DFT results

| Crystal | Space group | Method | Remark | Result |
|---|---|---|---|---|
| Hf₆C₂N₅ | C2/m, #12 | DFT-r2SCAN | - | net magnetic moment per formula unit 0.00 μB |
| Tb₂Ir₂In | C2/c, #15 | DFT-r2SCAN | 4f moments left out | total spin moment per formula unit 0.00 μB |